| formula | symmetry | theory | remark | result |
|---|---|---|---|---|
| CuAg5Al2 | P4/mmm | r2SCAN+rVV10 | - | total spin moment 0.00 μB per formula unit |
| Ti<sub>2</sub>Ag<sub>3</sub> | C2/m | r2SCAN+rVV10 | another spin order may be lower | magnetic moment 3.16 μB/formula unit |
| C15 ZrZn2 | Fd-3m | r2SCAN meta-GGA | - | total spin moment 1.10 μB/formula unit |
| Ir<sub>4</sub>CoAl<sub>5</sub> | P4/mmm | BEEF-vdW | - | magnetic moment per formula unit 0.45 μB |
| TaCrN<sub>2</sub> | P-6 | PBE+rVV10L | another spin order may be lower | net moment 1.16 μB/formula unit |
| CaCr<sub>2</sub>O<sub>4</sub> spinel | - | r2SCAN+U | - | net moment per formula unit 6.00 μB |
| Pb<sub>3</sub>(AsO<sub>4</sub>)<sub>2</sub> | R-3m | DFT (PBE) | - | net magnetic moment 0.00 μB per formula unit |
| Sc<sub>2</sub>IrO<sub>5</sub> | C2/c | HSE06 hybrid DFT | - | net magnetic moment 0.00 μB per formula unit |
| parsonsite (Pb<sub>2</sub>UO<sub>2</sub>(PO<sub>4</sub>)<sub>2</sub>) | - | HSE06 hybrid DFT | - | net magnetisation per formula unit 0.00 Bohr magnetons |
| Pu<sub>2</sub>Rh<sub>2</sub>In | P4/mbm | DFT-LDA | - | total spin moment per formula unit 9.74 μB |
| ErIr₂Si₂ | No. 139 | r2SCAN meta-GGA | 4f moments left out | net magnetic moment 0.00 μB per formula unit |
| Fe<sub>2</sub>Co<sub>3</sub>Ge | P-3m1 | MS1 | - | net moment per formula unit 10.81 μB |